Computed values

Within revPBE, tetragonal yttrium niobate [P-4m2] is found to have a unit cell volume of 72.64 Å³ and a number of formula units Z of 1. Within r2SCAN+rVV10, cubic Rb2Pb2S3 [I213] is found to have a unit cell volume of 987.8 Å³ and a number of formula units Z of 4. Within r2SCAN, orthorhombic AgHg2BS4 [Pmn21] is found to have a unit cell volume (Z = 2) of 333.1 Å³. hexagonal Pd3Ge2 [P-6m2] was studied in PBEsol, where its unit cell volume equals 80.69 Å³ and its number of atoms in the cell equals 5. Within WC, hexagonal ordered K2NaP0.5As0.5 [P-6m2] is found to have a unit cell volume of 247.2 Å³, a number of atoms in the cell of 8 and a volume per atom of 30.90 Å³. Within PBEsol, cubic TaIr2 [Fd-3m] is found to have a unit cell volume (24 atoms) of 376.8 Å³. trigonal Cs3Au2Cl [P-3m1] was studied in r2SCAN, where its unit cell volume equals 227.8 Å³, its number of formula units Z equals 1 and its volume per atom equals 37.96 Å³. GeScInTe4 [F222] was studied in PBE, where its unit cell volume (28 atoms) equals 856.8 Å³.